Calculated properties

Crystal & Symmetry & Method & Result \\
\hline
PtSn on GaSb(001) & - & r²SCAN & specific interfacial energy 0.58 J/m² \\
chlorobenzoic acid (C$_{7}$H$_{5}$O$_{2}$Cl) & P$\bar{1}$ & r²SCAN+rVV10 & valence-band hole effective mass at an angle of 3° to a 2.4 m0; effective mass of holes at 5° to the ac-plane normal 9.2 m0; effective mass of holes at 8° to the ab-plane normal 31 m0 \\